neodymium oxybromide (NdOBr) (P4/nmm)
functional: r²SCAN+rVV10
unit cell volume: 122.4 Å³
number of formula units Z: 2
volume per atom: 20.40 Å³

GaCrO3 (C2/c)
functional: r²SCAN+U
unit cell volume: 421.6 Å³
number of formula units Z: 8

SbSeCl (P3m1)
functional: rVV10
unit cell volume: 85.77 Å³
number of formula units Z: 1

Sc4CoZn3 (P4/mmm)
functional: revTPSS
unit cell volume: 138.3 Å³
number of formula units Z: 1

Cd4SnSe5 (R-3m)
functional: PBEsol
unit cell volume (hexagonal axes): 692.1 Å³
number of atoms in the cell: 30
volume per atom: 23.07 Å³

CuInSnO4 (Pmc2_1)
functional: r2SCAN
unit cell volume: 168.1 Å³
number of atoms in the cell: 14

Sc2Zn2Si (C2/m)
functional: PET-OMat-S (machine-learned potential)
unit cell volume: 173.0 Å³
number of atoms in the cell: 10

KBi(SO4)2 (R32)
functional: r2SCAN
unit cell volume (hexagonal axes): 522.4 Å³
number of atoms in the cell: 36